Within r2SCAN, Sr2Pd5Au5 (Pmmm) is found to have a conventional cell volume of 239.3 Å³ and a number of formula units Z of 1.
Within r2SCAN, NbSiC2 (P3m1) is found to have a volume of the conventional unit cell (12 atoms) of 146.5 Å³.
C54 TiSi2 (Fddd) was studied in PBEsol, where its volume of the conventional unit cell (24 atoms) equals 331.1 Å³ and its volume per atom equals 13.80 Å³.
Within r2SCAN+rVV10, AlZrMoS5 (R3m) is found to have a unit cell volume (hexagonal axes) of 3763 Å³ and a number of atoms in the cell of 192.
Pd2SiSb (P2_1/m) was studied in r2SCAN, where its cell volume (8 atoms) equals 143.4 Å³ and its volume per atom equals 17.93 Å³.
FeCoPt2Ni4 (P-4m2) was studied in r2SCAN, where its unit cell volume (Z = 2) equals 194.1 Å³.
Within r2SCAN+rVV10, La3ScO (Pm-3m) is found to have a unit-cell volume (Z = 1) of 132.8 Å³.
Si3C (P-4m2) was studied in PBEsol, where its cell volume V equals 58.31 Å³ and its number of formula units Z equals 1.
ZrSnS4 (I-4) was studied in PET-OMAD-S (machine-learned potential), where its volume of the conventional unit cell equals 339.4 Å³ and its number of formula units Z equals 2.
Pt2Ni3 (Pm) was studied in EAM (force field), where its unit cell volume equals 122.2 Å³ and its number of formula units Z equals 2.
Within PBE+D3(BJ), ordered Cd0.5Zn0.5Te (R3m) is found to have a volume of the conventional unit cell (hexagonal axes) of 382.5 Å³ and a number of atoms in the cell of 12.
Ta2Nb3CN4 (I4/mmm) was studied in PBEsol, where its unit cell volume (Z = 2) equals 212.6 Å³.